Simulation summary

Task: estimate the r²SCAN result for K3AlO3 (C2/m).
Answer: volume of the conventional unit cell (Z = 4) 480.2 Å³

Task: estimate the DFT-LDA result for NaBiF4 (R-3m).
Answer: cell volume V (hexagonal axes, 18 atoms) 253.0 Å³ and volume per atom 14.06 Å³

Task: estimate the r²SCAN result for Ir8Cu (I4/mmm).
Answer: conventional cell volume (18 atoms) 252.4 Å³

Q: What does r2SCANh give for Al7HfTa16O48 (Fmmm)?
A: The unit cell volume is 3110 Å³ and the number of formula units Z is 4.

Task: estimate the GGA-PBEsol result for SrAl2PbO6 (P4/mmm).
Answer: unit cell volume (Z = 1) 107.3 Å³

Q: What does optB88-vdW give for Y3TlZn2 (P-3m1)?
A: The volume of the unit cell is 144.4 Å³ and the number of atoms in the cell is 6.

Q: What does revTPSS give for Y6ScInN8 (P2/m)?
A: The unit-cell volume is 224.4 Å³ and the number of atoms in the cell is 16.

Task: estimate the r2SCAN+rVV10 result for CsCaAlTe3 (Cmcm).
Answer: unit cell volume (24 atoms) 895.4 Å³ and volume per atom 37.31 Å³